plutonium rhodium hydride PuRhH4 in Cmcm by r²SCAN => cell volume V (24 atoms) 231.8 Å³
Fe-Co-Mn compound Fe2CoMn in P4/mmm by GGA-PBEsol (remark: doubtful) => cell volume V (Z = 3) 125.5 Å³